First-principles data

DFT-r2SCAN predicts that FeMn₃ (space group Pmm2) has an energy above hull (E_hull) of 102 meV per atom, a cohesive energy Ec of 3.49 eV atom⁻¹, a total DOS at the Fermi energy of 0.61 per eV per atom, a bare Sommerfeld coefficient of 5.76 mJ/(mol K²) and a volumetric mass density of 6.61 g/cc.
r²SCAN, harmonic gives Mg₂O₈Pt₃ (space group C2/m) a ratio of upper to lower edge energy of the lowest-energy phonon gap with the r2SCAN meta-GGA (taken as 1 if gapless) of 1.02, a r2SCAN ZPE of 74.7 meV per atom and a phonon entropy at 298 K calculated with r2SCAN of 214 J/(mol K).
DFT-r2SCAN predicts that Ag₃Mg₆Pt (space group P2₁/m) has an energy above hull (E_hull) of 47 meV per atom, a cohesive energy Ec of 2.78 eV atom⁻¹, a total DOS at the Fermi energy of 0.27 per eV per atom, a bare Sommerfeld coefficient of 6.5 mJ/(mol K²), a volumetric mass density of 6.12 g/cc and a spin-orbit-corrected formation energy per atom of -0.319 eV atom⁻¹.
DFT-r2SCAN predicts that In₃ScZr₅ (space group P6₃/mcm) has an energy above hull (E_hull) of 25 meV per atom, a cohesive energy Ec of 4.76 eV atom⁻¹, a total DOS at the Fermi energy of 0.82 per eV per atom, a bare Sommerfeld coefficient of 17.37 mJ/(mol K²) and a volumetric mass density of 6.94 g/cc.
PBEsol+DMFT predicts that InRh₂Sc (space group Fm3̄m) has a γ of 1.976 mJ/(mol K²).
r²SCAN+rVV10 gives Na3GdBr6 (space group P21/c) a heat capacity at constant volume (50 K) of 133 J/(mol K), a heat capacity at constant volume (100 K) of 203 J/(mol K), a heat capacity at constant volume (200 K) of 236 J/(mol K), a heat capacity at constant volume (298 K) of 243 J/(mol K), a heat capacity at constant volume (600 K) of 248 J/(mol K) and a heat capacity at constant volume (1000 K) of 249 J/(mol K).
DFT-r2SCAN predicts that O₉P₂SnSr₂ (space group C2/c) has a heat capacity at constant volume (50 K) of 45 J/(mol K), a heat capacity at constant volume (100 K) of 112 J/(mol K), a heat capacity at constant volume (200 K) of 193 J/(mol K), a heat capacity at constant volume (298 K) of 241 J/(mol K), a heat capacity at constant volume (600 K) of 308 J/(mol K) and a heat capacity at constant volume (1000 K) of 332 J/(mol K).
r²SCAN+rVV10 gives Ag₂MgSnTe₄ (space group I4̄2m) a vibrational entropy S_vib at T = 50 K of 84.0 J/(mol K), a vibrational entropy S_vib at T = 100 K of 173.6 J/(mol K), a vibrational entropy S_vib at T = 200 K of 292.8 J/(mol K), a vibrational entropy S_vib at T = 298 K of 368.8 J/(mol K), a vibrational entropy S_vib at T = 600 K of 505.6 J/(mol K) and a vibrational entropy S_vib at T = 1000 K of 607.2 J/(mol K).
r²SCAN+rVV10 predicts that Al₂Ca₂Se₅ (space group P3̄m1) has a vibrational entropy S_vib at T = 50 K of 32.4 J/(mol K), a vibrational entropy S_vib at T = 100 K of 100.8 J/(mol K), a vibrational entropy S_vib at T = 200 K of 215.1 J/(mol K), a vibrational entropy S_vib at T = 298 K of 294.3 J/(mol K), a vibrational entropy S_vib at T = 600 K of 444.6 J/(mol K) and a vibrational entropy S_vib at T = 1000 K of 558.0 J/(mol K).
DFT-r2SCAN predicts that LaOSe (space group Cmce) has a vibrational entropy S_vib at T = 50 K of 11.1 J/(mol K), a vibrational entropy S_vib at T = 100 K of 33.0 J/(mol K), a vibrational entropy S_vib at T = 200 K of 69.6 J/(mol K), a vibrational entropy S_vib at T = 298 K of 95.4 J/(mol K), a vibrational entropy S_vib at T = 600 K of 145.2 J/(mol K) and a vibrational entropy S_vib at T = 1000 K of 182.7 J/(mol K).
DFT-r2SCAN predicts that MgRh₂Si (space group P4/mmm) has an energy above hull (E_hull) of 9 meV per atom, a cohesive energy Ec of 5.11 eV atom⁻¹, a total DOS at the Fermi energy of 0.38 per eV per atom, a bare Sommerfeld coefficient of 3.56 mJ/(mol K²) and a volumetric mass density of 7.86 g/cc.
DFT-r2SCAN gives Ti2FeGa2 (space group I41/amd) an energy above hull (E_hull) of 75 meV per atom, a cohesive energy Ec of 4.30 eV atom⁻¹, a total DOS at the Fermi energy of 0.17 per eV per atom, a bare Sommerfeld coefficient of 2.05 mJ/(mol K²) and a volumetric mass density of 6.36 g/cc.